First-principles data

At the a photodiode's simulation (drift-diffusion, with HSE06's gap and carriers and r2SCAN+rVV10's spectrum) level, rhodium tin sulfide (RhSnS) [#14] shows a photodiode cut-off frequency of 8.98 GHz, a bandwidth × quantum efficiency of 8.98 GHz, a J_sat of 977.8 A/cm² and a photodiode quantum efficiency (QE) at 980 nm of 100 %. According to a photodiode's simulation (drift-diffusion, with HSE06's gap and carriers and r2SCAN+rVV10's spectrum), ordered Cd0.5Zn0.5GeAs2 [#82] (wavelength: 850, thickness: 800, diameter: 10, bias: 2.8, gap: HSE06, bands: hse06) has a photodiode cut-off frequency of 95.52 GHz, a photodiode quantum efficiency (QE) at 850 nm of 96 %, a bandwidth × quantum efficiency of 91.90 GHz and a J_sat of 35510.2 A/cm².